First-principles data

At the DFT-r2SCAN level, Mg1 Sc1 Se2 (R-3m, No. 166) shows a hull distance of 95 meV atom⁻¹, an E<sub>coh</sub> of 4.26 eV/atom, a DOS at E<sub>F</sub> of 0.52 per eV per atom, a Sommerfeld parameter γ from the bare DOS at E<sub>F</sub> of 4.92 mJ/(mol K²) and a ρ of 4.61 g/cm³.

According to DFT-r2SCAN, La2Ge (P-62m) has a hull distance of 24 meV atom⁻¹, an E<sub>coh</sub> of 4.66 eV/atom, a DOS at E<sub>F</sub> of 0.70 per eV per atom, a Sommerfeld parameter γ from the bare DOS at E<sub>F</sub> of 4.92 mJ/(mol K²) and a ρ of 6.30 g/cm³.

According to r²SCAN+rVV10, As1 Eu4 S3 (I4/mmm, No. 139) has a hull distance of 0.0 meV atom⁻¹, an E<sub>coh</sub> of 4.98 eV/atom, a DOS at E<sub>F</sub> of 1.12 per eV per atom, a Sommerfeld parameter γ from the bare DOS at E<sub>F</sub> of 21.12 mJ/(mol K²) and a ρ of 6.33 g/cm³.

At the DFT-r2SCAN level, Eu3 Na1 O12 Ti4 (Pm, No. 6) shows a hull distance of 0.0 meV atom⁻¹, an E<sub>coh</sub> of 6.37 eV/atom, a DOS at E<sub>F</sub> of 0.71 per eV per atom, a Sommerfeld parameter γ from the bare DOS at E<sub>F</sub> of 33.2 mJ/(mol K²) and a ρ of 6.19 g/cm³.